Computed values

## Al1 H6 Li1 Rb2 (#225), element: Li, hole: whole
r2SCAN, with a whole hole results
position of the first maximum in the first derivative of the full-core-hole Li K-edge XAS spectrum: 59.20 eV
Li K-edge first-peak energy with a full core hole: 59.60 eV
X-ray absorption cross section at the first maximum of the lithium K edge in the full-core-hole approximation: 17.21 Mb
photon energy of the most intense Li 1s NEXAFS resonance with a full core hole: 59.60 eV